First-principles data

Cr<sub>2</sub>MgC (space group P6<sub>3</sub>/mmc), (0001)-oriented surface by PBEsol -> work function φ 3.08 eV
CoY<sub>2</sub>B<sub>10</sub> (space group Pbam), (201)-oriented surface, 2 B termination above B by r2SCAN -> work function φ 4.29 eV
Cu<sub>3</sub>Sr<sub>2</sub>O<sub>5</sub> (space group Cmmm), (100)-oriented surface, 5.8 Å slab by r2SCAN -> work function φ 3.85 eV
ZrKTe<sub>2</sub> (space group R3m), (11-20)-oriented surface, 6.1 Å slab by PBEsol -> work function φ 3.48 eV
CaNi2SiAs (space group I4mm), (100) surface, 4.0 Å film by r2SCAN+rVV10 -> work function φ 4.09 eV
Mn2FeGe (space group F-43m), (111) surface, ending in half a plane of Mn over Mn and Fe by r2SCAN -> work function φ 4.07 eV
AgAu7Al2 (space group I4/mmm), (114) surface by r2SCAN -> work function φ 4.82 eV
La<sub>4</sub>GeAsSe<sub>2</sub> (space group P2/m), (001)-oriented surface, half a plane of AsSe termination above 2 La by r2SCAN+rVV10 -> work function φ 4.32 eV
kotulskite (PdTe) (space group P63/mmc), (10-10) surface, ending in Te over 2 Pd by r2SCAN -> work function φ 4.94 eV
In<sub>4</sub>HgTe<sub>2</sub>Se (space group P2/m), (10-1)-oriented surface, half a plane of In termination above In and TeSe by r2SCAN+rVV10 -> work function φ 4.29 eV
TiPdGe (space group P63mc), (11-20) surface, 6.3 Å film by TM -> work function φ 4.73 eV
CaSi2 (space group I41/amd), (001) surface, ending in Si over Si by r2SCAN -> work function φ 5.10 eV
In<sub>3</sub>AgRh<sub>2</sub>Y<sub>3</sub> (space group P-62m), (11-20)-oriented surface, In termination above 2 Y by r2SCAN -> work function φ 3.41 eV
ZnNi<sub>4</sub>Sc<sub>5</sub> (space group P4/mmm), (110)-oriented surface, 8.9 Å slab by PBEsol -> work function φ 3.57 eV
Mg5In (space group Amm2), (100) surface, 6.5 Å film by HSE03 -> work function φ 3.31 eV
Sc<sub>7</sub>AsS<sub>5</sub> (space group Cmcm), (010)-oriented surface, 2 Sc termination above 2 Sc and As by r2SCAN -> work function φ 3.80 eV